First-principles data

| crystal | space group | theory | effective mass of electrons [m_e] |
|---|---|---|---|
| C9H15NOS | P-1, No. 2 | r²SCAN+rVV10 | 2.30 |
| GaCd2NaO4 | I-42m, No. 121 | HSE06 hybrid DFT | 0.27 |
| YCs3F6 | I4/mmm, No. 139 | r2SCAN meta-GGA | 0.52 |
| Hg2WO4 | C2/c | r2SCAN meta-GGA | 0.61 |
| C13H10BrF3N2O2 | P-1, No. 2 | r²SCAN+rVV10 | 6.50 |
| Hg3MgS4 | P3m1, No. 156 | r2SCAN meta-GGA | 0.07 |
| VTi2Sr3O8 | P-3m1, No. 164 | r²SCAN+U | 0.66 |
| PaPbRbS4 | Imma, No. 74 | r²SCAN+rVV10 | 5.60 |
| C23H15NO | P-1, No. 2 | r²SCAN+rVV10 | 3.00 |
| SnAl2ZnO6 | R3, No. 146 | DFT-LDA | 0.33 |
| LiSeAsO | Cm, No. 8 | r2SCAN meta-GGA | 0.15 |
| AlLaBaTe4 | P2_1/m, No. 11 | r²SCAN+rVV10 | 0.52 |